Calculated properties

| formula | symmetry | system | functional | remark | result |
|---|---|---|---|---|---|
| anti-Ruddlesden–Popper Ca$_4$Bi$_2$O | - | vacant oxygen site, Δμ at the growth limit of lowest defect ΔH$_f$ | r²SCAN+rVV10 with HSE06 band edges | further charges may be stable | formation energy at the VBM for charge state +2 -0.35 eV; formation energy at the VBM for charge state +1 -0.67 eV; formation energy at the VBM for charge state 0 0.12 eV |
| triclinic Sr$_2$Sc$_2$(B$_2$O$_5$)(BO$_3$)$_2$ | No. 2 | substitutional lithium on the strontium site, Δμ at the growth limit of lowest defect ΔH$_f$ | r²SCAN with HSE06 band edges | further charges may be stable | formation energy at the VBM for charge state 0 2.01 eV; formation energy at the VBM for charge state -1 3.58 eV |
| tetragonal yttrium thiophosphate | No. 142 | substitutional zirconium on the yttrium site, Wyckoff site 8a, (x, y, z) = (0, 0.25, 0.38), atomic chemical potentials minimizing the defect formation energy | r²SCAN with HSE06 band edges | - | formation energy at the VBM for charge state +1 -0.76 eV; formation energy at the VBM for charge state 0 1.50 eV; formation energy at the VBM for charge state -1 4.06 eV; formation energy at the VBM for charge state -2 7.12 eV; formation energy at the VBM for charge state -3 9.83 eV |
| hexagonal CaCuSb | No. 194 | substitutional carbon on the antimony site, Δμ at the growth limit of lowest defect ΔH$_f$ | r²SCAN with HSE06 band edges | - | formation energy at the VBM for charge state 0 2.75 eV; formation energy at the VBM for charge state -1 2.75 eV |
| Sr4Se3S | R-3m | Se on S's site, in the growth that favours it most | r²SCAN+rVV10 with HSE06 band edges | - | formation energy at the VBM for charge state 0 -0.03 eV |
| kesterite-type CZTSe | - | tin-on-zinc antisite defect, Δμ at the growth limit of lowest defect ΔH$_f$ | r²SCAN with HSE06 band edges | further charges may be stable | formation energy at the VBM for charge state +2 0.04 eV; formation energy at the VBM for charge state +1 0.56 eV |
| chalcopyrite ZnGeP2 | I-42d | Sb on Ge's site, in the growth that favours it most | r²SCAN with HSE06 band edges | - | formation energy at the VBM for charge state +1 0.36 eV; formation energy at the VBM for charge state 0 1.79 eV; formation energy at the VBM for charge state -1 3.50 eV |
| rhombohedral ScSbSe$_3$ | No. 160 | hydrogen interstitial defect, Δμ at the growth limit of lowest defect ΔH$_f$ | r²SCAN+rVV10 with HSE06 band edges | further charges may be stable | formation energy at the VBM for charge state +1 0.99 eV; formation energy at the VBM for charge state -1 2.44 eV |
| monoclinic Ag$_2$Al$_2$TeS$_3$ | No. 5 | vacant sulfur site, 4c site (0.25, 0.29, 0.7), most favorable growth conditions for this defect | r²SCAN with HSE06 band edges | - | formation energy at the VBM for charge state +2 -0.03 eV; formation energy at the VBM for charge state +1 1.69 eV; formation energy at the VBM for charge state 0 1.61 eV; formation energy at the VBM for charge state -1 3.90 eV; formation energy at the VBM for charge state -2 6.78 eV |
| Mg2SiO4 | Fd-3m | interstitial O, in the growth that favours it most | r²SCAN with HSE06 band edges | further charges may be stable | formation energy at the VBM for charge state 0 4.24 eV; formation energy at the VBM for charge state -1 9.44 eV; formation energy at the VBM for charge state -2 13.69 eV |
| orthorhombic ZrSnS$_3$ | No. 62 | substitutional niobium on the zirconium site, Δμ at the growth limit of lowest defect ΔH$_f$ | r²SCAN+rVV10 with HSE06 band edges | - | formation energy at the VBM for charge state +1 0.01 eV; formation energy at the VBM for charge state 0 0.89 eV; formation energy at the VBM for charge state -1 2.09 eV; formation energy at the VBM for charge state -2 3.50 eV; formation energy at the VBM for charge state -3 5.45 eV |
| B2AsP | P-4m2 | Se on As's site, in the growth that favours it most | r²SCAN with HSE06 band edges | further charges may be stable | formation energy at the VBM for charge state +1 0.49 eV; formation energy at the VBM for charge state 0 2.21 eV |
| kesterite Ag$_2$ZnGeSe$_4$ | - | vacant selenium site, Δμ at the growth limit of lowest defect ΔH$_f$ | r²SCAN with HSE06 band edges | further charges may be stable | formation energy at the VBM for charge state +2 0.87 eV; formation energy at the VBM for charge state 0 1.54 eV |
| monoclinic Sr$_2$YAg$_5$S$_6$ | No. 12 | substitutional lithium on the strontium site, Δμ at the growth limit of lowest defect ΔH$_f$ | r²SCAN with HSE06 band edges | - | formation energy at the VBM for charge state 0 1.29 eV; formation energy at the VBM for charge state -1 1.35 eV |
| cubic Bi$_3$Al$_5$O$_{12}$ | No. 230 | vacant oxygen site, Δμ at the growth limit of lowest defect ΔH$_f$ | r²SCAN with HSE06 band edges | further charges may be stable | formation energy at the VBM for charge state +2 -1.41 eV; formation energy at the VBM for charge state +1 1.30 eV; formation energy at the VBM for charge state 0 3.57 eV; formation energy at the VBM for charge state -1 7.08 eV; formation energy at the VBM for charge state -2 10.26 eV |
| PrErH2Cl4 | P-6m2 | Zr on Er's site, in equilibrium with the phases into which the crystal would decompose | r²SCAN+rVV10 with HSE06 band edges | - | formation energy at the VBM for charge state +1 -1.08 eV; formation energy at the VBM for charge state 0 2.42 eV |
| monoclinic Zr$_5$Ti$_7$O$_{24}$ | No. 7 | vacant zirconium site, Wyckoff site 2a, (x, y, z) = (0.78, 0.25, 0.72), atomic chemical potentials minimizing the defect formation energy | r²SCAN with HSE06 band edges | - | formation energy at the VBM for charge state -3 11.55 eV; formation energy at the VBM for charge state -4 12.92 eV |
| BiTaO4 | Pnna | N on O's site, site 8e at 0.08 0.1 0.91, in the growth that favours it most | r²SCAN with HSE06 band edges | further charges may be stable | formation energy at the VBM for charge state +3 -1.68 eV; formation energy at the VBM for charge state +2 0.06 eV; formation energy at the VBM for charge state +1 1.67 eV; formation energy at the VBM for charge state 0 3.34 eV; formation energy at the VBM for charge state -1 4.89 eV |
| monoclinic BiIn$_3$Te$_6$ | No. 11 | substitutional iron on the indium site, 2e (0.21, 0.25, 0.94), under optimal growth conditions for forming this defect | r²SCAN+rVV10 with HSE06 band edges | - | formation energy at the VBM for charge state +1 0.49 eV; formation energy at the VBM for charge state 0 0.36 eV; formation energy at the VBM for charge state -1 0.81 eV; formation energy at the VBM for charge state -2 1.41 eV; formation energy at the VBM for charge state -3 1.95 eV |
| monoclinic Rb$_2$(OH)Br | No. 11 | substitutional fluorine on the oxygen site, Δμ at the growth limit of lowest defect ΔH$_f$ | r²SCAN+rVV10 with HSE06 band edges | - | formation energy at the VBM for charge state 0 3.15 eV; formation energy at the VBM for charge state -1 6.64 eV |
| Sr3SnAs4 | Pnma | C on As's site, site 8d at 0.13 0.53 0.96, in the growth that favours it most | r²SCAN+rVV10 with HSE06 band edges | - | formation energy at the VBM for charge state +3 3.29 eV; formation energy at the VBM for charge state +1 3.26 eV; formation energy at the VBM for charge state 0 3.52 eV; formation energy at the VBM for charge state -1 3.82 eV |
| tetragonal Cd$_2$OSe | No. 122 | cadmium-on-selenium antisite defect, Δμ at the growth limit of lowest defect ΔH$_f$ | r²SCAN with HSE06 band edges | - | formation energy at the VBM for charge state 0 0.51 eV |
| monoclinic Cu$_2$Ga$_2$SeS$_3$ | No. 5 | substitutional chromium on the copper site, Δμ at the growth limit of lowest defect ΔH$_f$ | r²SCAN with HSE06 band edges | - | formation energy at the VBM for charge state +2 0.99 eV; formation energy at the VBM for charge state +1 0.44 eV; formation energy at the VBM for charge state 0 1.36 eV |
| Bi3SbTe6 | R-3m | I on Te's site, site 3a at 0 0 0, in the growth that favours it most | r²SCAN+rVV10 with HSE06 band edges | further charges may be stable | formation energy at the VBM for charge state 0 1.08 eV |
| ilmenite-type magnesium metagermanate | - | substitutional nitrogen on the oxygen site, Δμ at the growth limit of lowest defect ΔH$_f$ | r²SCAN with HSE06 band edges | further charges may be stable | formation energy at the VBM for charge state +2 -0.06 eV; formation energy at the VBM for charge state +1 1.93 eV; formation energy at the VBM for charge state 0 3.28 eV; formation energy at the VBM for charge state -1 6.29 eV |
| tetragonal Mg$_2$CdZnS$_4$ | No. 121 | substitutional cerium on the cadmium site, Δμ at the growth limit of lowest defect ΔH$_f$ | r²SCAN with HSE06 band edges | further charges may be stable | formation energy at the VBM for charge state +2 -0.89 eV; formation energy at the VBM for charge state +1 -0.70 eV; formation energy at the VBM for charge state 0 2.63 eV |
| orthorhombic ordered Sn$_{0.75}$Ge$_{0.25}$O$_2$ | No. 71 | interstitial germanium, Δμ at the growth limit of lowest defect ΔH$_f$ | r²SCAN with HSE06 band edges | further charges may be stable | formation energy at the VBM for charge state +4 -6.23 eV; formation energy at the VBM for charge state +3 -4.28 eV; formation energy at the VBM for charge state +2 -2.71 eV; formation energy at the VBM for charge state 0 2.94 eV |
| monoclinic Al$_2$Si$_2$O$_7$ | No. 15 | vacant silicon site, Δμ at the growth limit of lowest defect ΔH$_f$ | r²SCAN with HSE06 band edges | further charges may be stable | formation energy at the VBM for charge state -4 22.63 eV |
| MgZn3O4 | Cm | Li on Mg's site, in the growth that favours it most | r²SCAN with HSE06 band edges | further charges may be stable | formation energy at the VBM for charge state 0 1.50 eV; formation energy at the VBM for charge state -1 2.19 eV |
| HfO2 | Pca21 | interstitial As, in the growth that favours it most | r²SCAN with HSE06 band edges | - | formation energy at the VBM for charge state +5 -5.69 eV; formation energy at the VBM for charge state +1 3.99 eV; formation energy at the VBM for charge state 0 7.93 eV; formation energy at the VBM for charge state -1 11.20 eV |
| monoclinic MgSiAsP | No. 9 | substitutional iron on the magnesium site, Δμ at the growth limit of lowest defect ΔH$_f$ | r²SCAN with HSE06 band edges | - | formation energy at the VBM for charge state +2 1.22 eV; formation energy at the VBM for charge state +1 0.71 eV; formation energy at the VBM for charge state 0 1.12 eV; formation energy at the VBM for charge state -1 2.77 eV |
| hexagonal Y$_3$CuGeS$_7$ | No. 173 | substitutional fluorine on the sulfur site, 6c site (0.1, 0.26, 0.55), most favorable growth conditions for this defect | r²SCAN with HSE06 band edges | further charges may be stable | formation energy at the VBM for charge state +1 0.16 eV; formation energy at the VBM for charge state -1 4.66 eV |